Computed values

Q: What does r2SCAN+rVV10 give for Sr2LaInSe5 (Cmc2_1)?
A: The bulk modulus is 41 GPa.

Q: What does r2SCAN+rVV10 shifted to the HSE06 gap give for K2CuCl3F (Amm2)?
A: The refractive index for 589 nm light polarised parallel to the a-axis is 1.55, the refractive index along the b axis at 589 nm is 1.76 and the refractive index at 589 nm for light polarized along c is 1.72.

Task: estimate the PET-OMat-S (machine-learned potential) result for Pb5SSe3Te (I4mm) (uniaxial [001] strain of -2.25%, laterally clamped).
Answer: lowest optical phonon frequency at Γ (imaginary shown as negative) -52.23 cm-1

Task: estimate the G₀W₀@r2SCAN result for Ag3GaAl4 (R-3m) (start: r²SCAN).
Answer: G0W0 quasiparticle lifetime of electrons 2 eV above the Fermi level 14.6 fs, inelastic mean free path (IMFP) of 2 eV electrons from G₀W₀ 16.1 nm, G0W0 hole lifetime at 2 eV 10.4 fs, G0W0 hole inelastic mean free path at 2 eV 9.3 nm and inelastic mean free path (IMFP) of 5 eV electrons from G₀W₀ 3.4 nm

Task: estimate the SevenNet-l3i5 (machine-learned potential) result for moncheite (PtTe2) (remark: without LO-TO splitting).
Answer: highest optical phonon frequency at Γ 136 cm-1

Q: What does r2SCAN give for NaLi3Be2S4 (Cm)?
A: The lowest optical phonon frequency at Γ (imaginary shown as negative) is 67.43 cm-1.

Q: What does r2SCAN give for La2Au2SnSi (P3m1)?
A: The elastic stiffness constant C11 is 156 GPa, the elastic stiffness constant C12 is 72.1 GPa, the elastic stiffness constant C13 is 60.2 GPa, the elastic stiffness constant C33 is 77.1 GPa, the elastic stiffness constant C44 is 41.1 GPa and the elastic stiffness constant C14 is 3.4 GPa.

Q: What does HSE06 give for Ba3Ti2S7 (I4/mmm)?
A: The calculated minimum vertical gap between the valence and conduction bands is 0.82 eV, the calculated band-gap energy (incl. SOC) is 0.58 eV and the calculated lowest direct energy gap with spin–orbit effects is 0.76 eV.

Task: estimate the r2SCAN result for Sr2ZrTiO6 (I4/m).
Answer: slope of Eg versus pressure 22.8 meV/GPa, calculated bandgap volume deformation potential αV -3.87 eV, calculated direct band gap deformation potential ∂Eg,dir/∂ln V -4.02 eV and bulk modulus B 170 GPa

Task: estimate the r2SCAN result for La2CuGa7 (P4mm).
Answer: real part of the relative permittivity at 633 nm -3.7 and imaginary part of the dielectric function at 633 nm 29

Task: estimate the r2SCAN result for purple plague (AuAl2) (uniaxially strained by -2% along [110]).
Answer: volumetric mass density 7.742 g/cc, mean nearest-neighbour (NN) spacing 2.590 Å, shortest Al–X distance (X in the first shell) 2.590 Å, longest center-to-vertex distance in the Al coordination polyhedron 2.601 Å and average strain perpendicular to the loading direction 0.719 %
As measured, unstrained AuAl2 (C1, Fm-3m) has a density of 7.5 g/cm³.

Q: What does r2SCAN give for LaCoZn (P-62m)?
A: The density of states at the Fermi energy is 0.66 per eV per atom.

Q: What does GW (G₀W₀@HSE06) give for InB6As7 (R3)?
A: The calculated band gap is 2.0 eV.

Task: estimate the PBEsol result for Ti3TaNb2W3Al3 (Imm2) (-1% biaxial strain in the (001) plane).
Answer: lowest optical phonon frequency at Γ (imaginary shown as negative) 88.48 cm-1

Q: What does r2SCAN+rVV10 give for HfO2-MgO-Al2O3 glass (molar ratio 71:19.7:9.3) (remark: a learned potential made the glass)?
A: The specific mass is 7.85 g/cc.

Task: estimate the r2SCAN+rVV10 result for β-K2SO4-type Cs2SeO4.
Answer: bulk modulus 29 GPa

Task: estimate the r2SCAN + SOC result for holes in AgSnSeF (P4/nmm) (remark: The undoped crystal's own electrons and holes change the coefficient by 10 μV/K or more up to 10¹⁸ per cm³ at 900 K, and the second set's often at heavier doping and lower temperature too. Those values hang on the gap, and on giving electrons and holes the same relaxation time. r2SCAN usually makes a gap too narrow. HSE06 gives these bands a gap of 1.60 eV).
Answer: maximum PF/τ at 300 K 38 ×10¹⁰ W/(m K² s), maximum PF/τ at 600 K 70 ×10¹⁰ W/(m K² s) and maximum PF/τ at 900 K 92 ×10¹⁰ W/(m K² s)

Q: What does r2SCAN+rVV10 give for YBiSe (P4/nmm)?
A: The volume per atom is 27 Å^3/atom.

Q: What does r2SCAN give for Ca3Pd20Si6 (Fm-3m)?
A: The formation energy per atom is -0.7 eV/atom.

Task: estimate the r2SCAN result for PdPbF6 (R-3) (remark: without LO-TO splitting).
Answer: highest optical phonon frequency at Γ 560 cm-1

Q: What does HSE06 give for AgIn3Te4 (P-4m2)?
A: The calculated minimum vertical gap between the valence and conduction bands is 0.95 eV, the calculated band-gap energy (incl. SOC) is 0.34 eV and the calculated lowest direct energy gap with spin–orbit effects is 0.81 eV.

Q: What does r2SCAN+rVV10 give for the P-3m1 TiSe2(0001)/I-42d CuInS2(101) interface?
A: The shortest distance across the interface is 2.41 Å and the potential step due to the interface dipole is 0.311 eV.

Q: What does r2SCAN give for Zr2Ni3RhSi4 (P-4m2)?
A: The calculated band gap is 0.0 eV.

Task: estimate the r2SCAN result for Ti2Rh5As (Pbam).
Answer: Ti 3d contribution to N(EF) in states per eV per Ti atom 0.064, Rh 4d contribution to N(EF) in states per eV per Rh atom 0.13, As 4s contribution to N(EF) in states per eV per As atom 0.003 and As 4p contribution to N(EF) in states per eV per As atom 0.025